Simulation summary

wurtzite MgSe [P63mc], positive charge carriers (holes) / PBEsol on HSE06 bands + SOC (remark: The power factor isn't converged with the carriers' mesh of wavevectors) / ħω_max: 43 meV
merenskyite (PdTe2) / r2SCAN meta-GGA / ħω_max: 22 meV
rock-salt ScSb [Fm-3m] / PBEsol + SOC / ħω_max: 30 meV
Ir2HfAl intermetallic [I4/mmm] / PBEsol + SOC / ħω_max: 42 meV
zirconium aluminum carbide Zr2Al4C5 [R-3m] / r2SCAN meta-GGA / ħω_max: 100 meV
praseodymium ruthenium germanide PrRu2Ge2 [I4/mmm] / r2SCAN meta-GGA / ħω_max: 35 meV
Hf2Ga intermetallic [I4/mcm] / PBEsol + SOC / ħω_max: 30 meV
Lu3SnC [Pm-3m] / PBEsol + SOC / ħω_max: 68 meV
Ti3SiO [Cmcm] / r2SCAN meta-GGA / ħω_max: 66 meV
Pt5InSi [P4/mmm] / r2SCAN meta-GGA / ħω_max: 46 meV
ordered Ta2W0.5Mo0.5 [P4/mmm] / PBEsol + SOC / ħω_max: 30 meV
Lu4Ir7Ge6 [Im-3m] / r2SCAN meta-GGA / ħω_max: 32 meV